[r²SCAN+rVV10] LaICl2 in P21/m: electric field gradient Vzz at La = 3.61 ×10²¹ V/m², La-site field-gradient asymmetry parameter = 0.69, size of the La NMR quadrupolar coupling CQ = 18.0 MHz, max. NQR freq. (La) = 3.66 MHz, electric field gradient Vzz at I = -8.19 ×10²¹ V/m², I-site field-gradient asymmetry parameter = 0.94
[r2SCAN] Pd2 Sb1 Sn1 Sr1 in P4/nmm, #129: electric field gradient Vzz at Sr = 1.37 ×10²¹ V/m², Sr-site field-gradient asymmetry parameter = 0.00, size of the Sr NMR quadrupolar coupling CQ = 10.1 MHz, max. NQR freq. (Sr) = 1.69 MHz, electric field gradient Vzz at Sn = -12.1 ×10²¹ V/m², Sn-site field-gradient asymmetry parameter = 0.00
[r2SCAN] NaFeAs in P4/nmm: electric field gradient Vzz at Na = -0.178 ×10²¹ V/m², Na-site field-gradient asymmetry parameter = 0.51, size of the Na NMR quadrupolar coupling CQ = 0.447 MHz, max. NQR freq. (Na) = 0.233 MHz, electric field gradient Vzz at Fe = -2.27 ×10²¹ V/m², Fe-site field-gradient asymmetry parameter = 0.40
[r2SCAN] Li6 O6 Os1 in R3̄, #148: electric field gradient Vzz at Li = -0.135 ×10²¹ V/m², size of the Li NMR quadrupolar coupling CQ = 0.130 MHz, max. NQR freq. (Li) = 0.067 MHz, electric field gradient Vzz at O = 6.67 ×10²¹ V/m², O-site field-gradient asymmetry parameter = 0.27
[r²SCAN+rVV10] KCePo2 in R-3m: electric field gradient Vzz at K = -0.57 ×10²¹ V/m², K-site field-gradient asymmetry parameter = 0.00, size of the K NMR quadrupolar coupling CQ = 0.835 MHz, max. NQR freq. (K) = 0.417 MHz, electric field gradient Vzz at Po = 0.80 ×10²¹ V/m², Po-site field-gradient asymmetry parameter = 0.11
[r2SCAN] Pd3Pt3In in P63/m: electric field gradient Vzz at Pd = 2.78 ×10²¹ V/m², Pd-site field-gradient asymmetry parameter = 0.44, size of the Pd NMR quadrupolar coupling CQ = 44.4 MHz, max. NQR freq. (Pd) = 12.9 MHz, electric field gradient Vzz at In = 3.95 ×10²¹ V/m², In-site field-gradient asymmetry parameter = 0.00
[r2SCAN] Ru1 Si2 Y3 in Pnma, #62: electric field gradient Vzz at Ru = 13.4 ×10²¹ V/m², Ru-site field-gradient asymmetry parameter = 0.08, size of the Ru NMR quadrupolar coupling CQ = 149 MHz, max. NQR freq. (Ru) = 44.7 MHz
[r2SCAN] F6 Rb2 Si1 in Fm3̄m, #225: electric field gradient Vzz at Rb = 0.00 ×10²¹ V/m², electric field gradient Vzz at Si = 0.00 ×10²¹ V/m², electric field gradient Vzz at F = 10.9 ×10²¹ V/m², F-site field-gradient asymmetry parameter = 0.00